Simulation summary

ordered W$_{0.5}$Mo$_{0.5}$SeS (space group P3m1), at 300 kelvin; r2SCAN+rVV10; lattice component of thermal conductivity (κ$_l$): 54 W m⁻¹ K⁻¹; isotope-pure lattice thermal conductivity (LTC): 64 W m⁻¹ K⁻¹; phonon thermal conductivity κ$_{ph}$ in grains of size 100 nm: 20 W m⁻¹ K⁻¹; lattice thermal diffusivity: 29 mm²/s; constant-volume heat capacity: 1.89 MJ/(m³ K); heat-capacity-weighted anharmonic linewidth (% of frequency): 0.21
Al2PSb (space group R-3m); PBEsol; reflectance at 589 nm: 47.90 %; refractive index at 589 nm: 4.259; optical extinction coefficient at a wavelength of 589 nm: 2.246; refractive index at 193 nm: 0.705; optical extinction coefficient at a wavelength of 193 nm: 2.591
Ge1 O4 Sr2 (space group Ama2); r2SCAN; principal EFG component V$_{zz}$ at the Ge site: 1.40 ×10²¹ V/m²; Ge-site field-gradient asymmetry parameter: 0.97; modulus of the germanium nuclear quadrupole coupling e²Qq/h: 6.66 MHz; Ge NQR frequency ν$_{NQR}$ (highest line): 1.02 MHz
P6 Rb7 Se21 Th2 (space group P-1); r2SCAN+rVV10; theoretical energy gap: 1.37 eV
ordered In$_{0.5}$Ga$_{0.5}$S$_{0.75}$Se$_{0.25}$ (space group Cm), 2D slab, N = 2 layers; SevenNet-0+D3(BJ) (machine-learned potential); cleavage energy: 0.30 J/m^2
TaPtGa (space group F-43m), Ge on Ga's site, in the growth that favours it most; r2SCAN with HSE06 band edges (remark: further charges may be stable); formation energy in the +1 charge state with the Fermi level at the valence band maximum: -1.01 eV; formation energy in the 0 charge state with the Fermi level at the valence band maximum: 0.61 eV
Mo1 Ni4 (space group I4/m); r2SCAN; magnetic moment: 0.00 μB per atom
Fe2Co3Al (space group Cmmm); r2SCAN+DMFT at 600 K with a fixed double counting; magnetic-ion contribution to the states at the poorer edge of the DMFT gap (0 if there is no gap or a wide band sets it): 0.00 %; mean long-time local moment on iron in dynamical mean-field theory: 2.42 μB
Amm2 BaTiO3(100) on Fd-3m ZnCr2O4(100); r2SCAN+rVV10 with HSE06 band edges; valence-band edge of BaTiO$_3$ above that of ZnCr$_2$O$_4$: 0.313 eV; conduction-band edge of BaTiO$_3$ above that of ZnCr$_2$O$_4$: -0.428 eV
Ir2 Si1 Zn1 (space group P4/mmm); r2SCAN; shear modulus μ: 97.2 GPa; E: 257 GPa; Poisson's coefficient ν: 0.32; mass per unit volume: 14.9 g/cc; inverse volume compressibility: 233 GPa; Ranganathan–Ostoja-Starzewski anisotropy index: 0.54
As1 Ca2 O7 V1 (space group Cm); r2SCAN; As–O nearest-neighbor distance: 1.67 Å; V–O nearest-neighbor distance: 1.69 Å; Ca–O nearest-neighbor distance: 2.33 Å
Ge1 I2 Sr2 (space group P2$_1$/m); r2SCAN+rVV10; magnetic moment: 0.00 μB per atom
CeReIn5 (space group P4/mmm); PBEsol; reflectance at 589 nm: 49.44 %; refractive index at 589 nm: 2.829; optical extinction coefficient at a wavelength of 589 nm: 2.778; refractive index at 193 nm: 0.991; optical extinction coefficient at a wavelength of 193 nm: 2.546
Fe8Cu (space group I4/mmm); r2SCAN; bulk modulus B$_0$: 172 GPa
Br3 Gd5 O10 Se2 (space group C2/m), at 300 kelvin; r2SCAN; ω at 50% κ$_{ph}$ accumulation (100 nm grains): 58 cm^-1; ω at 90% κ$_{ph}$ accumulation (100 nm grains): 463 cm^-1
cubic Laves phase ScIr$_2$; r2SCAN; mass per unit volume: 14.32 g/cc; decomposition energy ΔE$_d$ (compound minus competing phases): 37 meV per atom; cohesive energy per atom: 6.90 eV per atom; D(E$_F$): 0.61 per eV per atom